Calculated properties

Calculations on orthorhombic W3Nb3Ta2 (space group Immm, orthorhombic) with r2SCAN yield a volume of 17 Å³/atom.
Calculations on CsCl-type ZnHo with r2SCAN yield an electron phonon coupling lambda of 0.64, a three lowest branches share of lambda of 49 %, a superconducting temperature without 4f moments of 2.4 K, a superconducting temperature anisotropic without 4f moments of 2.9 K, a superconducting temperature by McMillan's formula without 4f moments of 2.6 K and a superconducting temperature by Allen and Dynes formula without 4f moments of 2.7 K.
Calculations on Hf2TiS6 (space group P-3m1) (-2% biaxial strain in the (0001) plane) with MACE-MPA-0+D3(BJ) (machine-learned potential) yield a lowest optical phonon at the zone centre (negative if imaginary) of 20.49 cm⁻¹.
With r2SCAN, we obtain for tetragonal Pd2RhSrB (space group P4/mmm, tetragonal) a formation energy of -0.5 eV/atom.
Calculations on hexagonal InTi4C2As (space group P-6m2, hexagonal) with r2SCAN yield an absorption of a small sphere in water (400 to 700 nm) of 14 μm²/μm³ and an absorption of a small sphere in water (700 to 1350 nm) of 5.9 μm²/μm³.
With r2SCAN, we obtain for tetragonal GaPt5Mn (space group P4/mmm, tetragonal) an electrons per atom (filled shells, Ga 4p) of 2.3 and a band centre from the Fermi level (filled shells, Ga 4p) of -3.85 eV.
Calculations on orthorhombic Au6ZrSc (space group Pmm2, orthorhombic) with r2SCAN yield a bulk modulus of 147 GPa.
With r²SCAN+U, we obtain for jarosite (KFe3S2O14H6) a magnetisation of 0.22 T.
With r²SCAN with HSE06 band edges, we obtain for V on Ta's site in AgTaS3 (space group Cmcm) (in the growth that favours it most) a formation energy with Fermi level at valence band top (charge +2) of 1.86 eV, a formation energy with Fermi level at valence band top (charge +1) of 1.50 eV, a formation energy with Fermi level at valence band top (charge 0) of 1.27 eV, a formation energy with Fermi level at valence band top (charge -1) of 1.49 eV and a formation energy with Fermi level at valence band top (charge -2) of 2.86 eV.
With r2SCAN, we obtain for monoclinic HgPbSrO2Cl2 (space group Cm, monoclinic) a formation energy of -1.8 eV/atom.
With r²SCAN+U+rVV10, we obtain for rhombohedral MnNaBr3 (space group R-3, rhombohedral) a theoretical least direct gap of 4.15 eV.
With RPBE, we obtain for orthorhombic Ga4LaCa2(001) surface (space group Immm, orthorhombic) an adsorption energy of whole NH3 in RPBE of -0.56 eV.
With r²SCAN+rVV10, we obtain for amorphous Al44Y23Hf19Ti14 oxide (remark: a learned potential made the glass) an electronic dielectric constant of 3.70 and a static dielectric constant of 14.5.
Calculations on tetragonal ScTlSe4 (space group P4/nbm, tetragonal) with r²SCAN + spin-orbit coupling yield a valence spin splitting of 0.00 meV, a valence spin splitting coefficient α of 0.00 eV Å, a conduction spin splitting of 0.00 meV and a conduction spin splitting coefficient α of 0.00 eV Å.
Calculations on tetragonal AmRa2S6 (space group P42/nmc, tetragonal) with r²SCAN+rVV10 yield a mean Bader basin volume (Ra) of 29.6 Å³, a mean Bader basin volume (Am) of 18.3 Å³ and a mean Bader basin volume (S) of 27.7 Å³.
With r²SCAN+rVV10, we obtain for hexagonal antiperovskite Ba3SbN (temp. 300 K) a median speed (heat carriers along the worst direction) of 1.2 km/s and a median lifetime (heat carriers along the worst direction) of 6.8 ps.